{"formula": "KTl2NpBr8", "sg": "C2/m", "xc": "r2SCAN+rVV10", "convex hull distance ΔE_hull [meV atom⁻¹]": 106, "cohesion energy [eV atom⁻¹]": 3.15, "ρ_calc [g/cm^3]": 4.93, "formation energy per atom including spin-orbit coupling [eV atom⁻¹]": -1.249}